compound; method; remark; result
fluorite-type NiSi2(110) on a cubic PbSe(110) substrate; r2SCAN+rVV10; this method failed a lab check: work of separation; work of separation per unit area 0.80 J/m^2
hexagonal BeO(0001)A on an orthorhombic YFeO3(110) substrate; r2SCAN+rVV10; -; "work of separation per unit area 2.53 J/m^2; shortest nearest-neighbor distance across the interface 1.57 Å; interface dipole -0.32 eV"
β-Ta2N(11-2-1) on a hexagonal LiPd(0001) substrate; r2SCAN+rVV10; -; "work of separation per unit area 3.54 J/m^2; shortest nearest-neighbor distance across the interface 2.54 Å; Φ(film) − Φ(substrate) -0.865 eV"
tetragonal Pb2ZrTiO6(100) [perovskite (110)] on a cubic PbTe(110) substrate; r2SCAN+rVV10; -; "work of separation per unit area 0.631 J/m^2; shortest nearest-neighbor distance across the interface 2.31 Å; interface dipole -0.957 eV"